cubic Cm2Zr2O7 (Fd-3m) was studied in r²SCAN shifted to the HSE06 gap, where its direct absorption edge (α = 10 μm⁻¹) equals 5.77 eV, its 589 nm absorption coefficient due to k-conserving transitions equals 0.00 per μm and its ideal PCE at 0.5 μm absorber thickness (direct transitions only) equals 0.0 %. orthorhombic ordered Ga0.25Al0.75P0.25As0.75 (Amm2) (biaxially strained by -3% in the (001) plane) was studied in DFT-r2SCAN, where its lowest zone-center optical phonon frequency (negative if imaginary) equals 72.09 cm⁻¹, its isotropic average of the lattice thermal conductivity tensor at 300 K equals 49.28 W/mK and its orientation-averaged phonon thermal conductivity at 300 K for isotopically pure material equals 50.14 W/mK. The (11-1) surface of ScGa3N4 (Cm) (ending in ScGaN2 over Ga2N2, from the bulk band edges) was studied in DFT-HSE06, where its surface electron affinity χ equals 1.28 eV. Within r²SCAN+rVV10 with HSE06 band edges, P at the S position in rhombohedral KDyS2 (R-3m) (remark: 4f levels left out) is found to have a (3+/2+) CTL above the VBM of 0.41 eV, a (3+/2+) CTL below the CBM of 2.80 eV, a (2+/+) CTL above the VBM of 0.56 eV, a (2+/+) CTL below the CBM of 2.66 eV, a (+/0) CTL above the VBM of 0.65 eV and a (+/0) CTL below the CBM of 2.56 eV. Within DFT-r2SCAN, SrNi4C2 (Cmmm) is found to have a volume per atom of 12.2 Å³ per atom. orthorhombic Cs2ZnTe2 (Ibam) (temperature: 300) was studied in Boltzmann equation in r²SCAN, where its avg. lattice thermal conductivity (LTC) at 300 K with the r2SCAN meta-GGA equals 0.72 W/mK, its smallest eigenvalue of the κL tensor at 300 K (r2SCAN-BTE) equals 0.40 W/mK, its ratio of maximum to minimum directional lattice thermal conductivity at 300 K from the Boltzmann transport equation with the r2SCAN functional equals 3.09, its average phonon broadening relative to mode frequency at 300 K from the BTE with the r2SCAN functional equals 3.64 % and its fraction of the phonon thermal conductivity carried by interband tunneling at 300 K (r2SCAN BTE) equals 9.28 %. tetragonal ordered Ga0.2Al0.8N (I-4) (ε_[110] = +3%, uniaxial) was studied in evGW0@r²SCAN, where its calculated Eg equals 4.64 eV. Within DFT-PBEsol, tetragonal ordered Mo2Si0.5Ge0.5 (I422) is found to have a density of states within about 0.4 eV of the Fermi energy of 0.784 states/eV per atom, a frequency of the highest optical mode at Γ in the computed cell of 437.1 cm⁻¹ and a ΔE_mix vs. I4/mcm Mo2Si and I4/mcm Mo2Ge of 12.02 meV atom⁻¹. tetragonal W5Si3 ((110) biaxial strain, ε∥ = +1.6%, ε⊥ = 0) was studied in SevenNet-l3i5 (machine-learned potential), where its E(ε) − E(0) equals 13.09 meV atom⁻¹ and its direction-averaged in-plane stress σip (positive for tension) equals 8.577 GPa. a hexagonal CaZn5(10-11) slab (P6/mmm) (terminated by a half layer of Zn, with Zn and CaZn2 beneath) was studied in DFT-r2SCAN, where its isotropic surface stress f (tensile positive) equals 0.8 N/m. rhombohedral CaLaRh (R-3m) was studied in r²SCAN+rVV10, where its average net Bader charge per Ca atom equals 1.04 e, its average net Bader charge per La atom equals 0.94 e and its average net Bader charge per Rh atom equals -1.98 e. CdZnTeS (R3m) was studied in DFT-r2SCAN, where its ΔE vs. competing phases equals 75 meV atom⁻¹ and its atomization energy per atom equals 2.63 eV/atom. Within r²SCAN with spin–orbit coupling, WSe2 (P63mc) (remark: The undoped crystal's own electrons and holes change the coefficient by 10 μV/K or more up to 10¹⁸ per cm³ at 900 K, and the second set's often at heavier doping and lower temperature too. Those values hang on the gap, and on giving electrons and holes the same relaxation time. r2SCAN usually makes a gap too narrow. HSE06 gives these bands a gap of 1.46 eV) is found to have a relaxation-time-normalized electrical conductivity of the undoped crystal parallel to the a axis at 600 K of 0.00020 ×10¹⁸ per Ω m s and a relaxation-time-normalized electrical conductivity of the undoped crystal parallel to the a axis at 900 K of 0.015 ×10¹⁸ per Ω m s. orthorhombic BeSiAs2 (Pna2_1) was studied in DFT-r2SCAN, where its calculated Eg equals 1.22 eV. tetragonal Tl2MgO4 (P4_122) was studied in DFT-HSE06, where its calculated Eg equals 1.10 eV. Within r²SCAN+rVV10 with HSE06 band edges, F-43m AlSb(110)/R-3m CuAlO2(01-12) is found to have a valence band step from CuAlO2 to AlSb of 2.17 eV and a conduction band step from CuAlO2 to AlSb of 0.23 eV. Within DFT-r2SCAN, trigonal KInW2O8 (P-3m1) is found to have an electric field gradient (EFG) Vzz at potassium nuclei of -2.38 ×10²¹ V/m², a K quadrupolar asymmetry parameter ηQ of 0.00, an unsigned quadrupole coupling constant (QCC) of K of 3.47 MHz, a highest nuclear quadrupole resonance frequency of potassium of 1.73 MHz, an electric field gradient (EFG) Vzz at indium nuclei of -2.58 ×10²¹ V/m² and an In quadrupolar asymmetry parameter ηQ of 0.00. I at the Se position in tetragonal La10Se19 (P4_2/n) (Wyckoff position 2a at (0.25, 0.25, 0.25), chemical potentials most favourable to the defect) was studied in r²SCAN+rVV10 with HSE06 band edges, where its defect formation energy ΔHD,q (q = +1, EF = EV) equals 0.33 eV and its defect formation energy ΔHD,q (q = 0, EF = EV) equals 1.36 eV. 2H-MoS2 (P6_3/mmc) was studied in HSE06 with spin–orbit coupling, where its relaxation-time-normalized electrical conductivity of the undoped crystal parallel to the a axis at 900 K equals 0.0018 ×10¹⁸ per Ω m s and its conductivity-to-relaxation-time ratio (undoped, c direction, 900 K) equals 0.0010 ×10¹⁸ per Ω m s. Within r²SCAN+rVV10, P-3m1 SrMg2Bi2(0001) on R-3m YOF(0001) is found to have an interfacial work of separation of 0.46 J/m2, a shortest nearest-neighbour distance across the interface of 1.99 angstrom and an interface dipole of 1.34 eV. Within DFT-r2SCAN, a tetragonal Co3Pt4Ni(100) slab (I4/mmm) (7.5 Å thick film) is found to have a magnetization M of 1.10 Bohr magnetons per atom. Within optB88-vdW, rhombohedral La2Rh (R-3m) is found to have a density of states within about 0.2 eV of the Fermi energy of 1.089 states/eV per atom and a mean Fermi speed of 3.459 10⁵ m/s. LiSmSn (P63mc) was studied in DFT-r2SCAN, where its interband part of Im ε(ω) at a photon energy of 3 eV equals 9.0 and its interband part of Im ε(ω) at a photon energy of 5 eV equals 10. amorphous Zr63Zn37 oxide was studied in r²SCAN+rVV10 (remark: a learned potential made the glass), where its density ρ equals 5.59 g/cm³.